First-principles data

DFT (LDA) predicts that CdBe4S2Se3 (R3m) has a volume of the conventional unit cell (hexagonal axes, Z = 3) of 519.7 Å³.